Computed values

1. Ir3Zr4 (R-3m): DFT (r2SCAN) electrons per atom (filled shells, Zr 4d) 3.0, band centre from the Fermi level (filled shells, Zr 4d) -3.07 eV, electrons per atom (filled shells, Ir 5d) 7.9, band centre from the Fermi level (filled shells, Ir 5d) -3.78 eV
2. HfNb2CrC4 (C2/m): MACE-MPA-0 (machine-learned potential) shear modulus (Hill average) 159.9 GPa, Young's modulus (Hill average) 400.1 GPa, Poisson's ratio (Hill average) 0.251, longitudinal speed of sound in a polycrystal 7.420 km/s, transverse speed of sound in a polycrystal 4.277 km/s, elastic Debye temperature 635.2 K